First-principles data

[rVV10] Pt2SnSe6 (space group C2/m): lowest optical phonon at the zone centre (negative if imaginary) = 58.26 cm⁻¹
[PBEsol] V4NbC4 (space group I4/m): lowest optical phonon at the zone centre (negative if imaginary) = 151.7 cm⁻¹
[r2SCAN] Au2LaSrP2 (space group P-3m1), -3.6% strain applied along the [11-20] axis: lowest optical phonon at the zone centre (negative if imaginary) = 63.35 cm⁻¹
[MACE-MPA-0 (machine-learned potential)] Ti2NiPdGa2 (space group P-6m2), at 12 GPa: lowest optical phonon at the zone centre (negative if imaginary) = 75.40 cm⁻¹
[HSE06] InAu2 (space group Cmcm): lowest optical phonon at the zone centre (negative if imaginary) = -33.95 cm⁻¹
[PBEsol] NiV2Si2 (space group Immm): lowest optical phonon at the zone centre (negative if imaginary) = 107.9 cm⁻¹
[HSE06] AuBaO4 (space group P-1), cell parameters taken from BaCuO4: lowest optical phonon at the zone centre (negative if imaginary) = 72.59 cm⁻¹
[HSE06] Rb3K3TeS2Se3 (space group R3), -0.75% uniaxial strain along [1-100]: lowest optical phonon at the zone centre (negative if imaginary) = 41.96 cm⁻¹